HSE run on Ga3Al2P4Sb (Imm2), (010) surface, 7.9 Å film finished: theoretical electronic band gap = 1.18 eV
r²SCAN run on Y2Ru3Si5 (Ibam, #72) finished: E_form = -0.89 eV atom⁻¹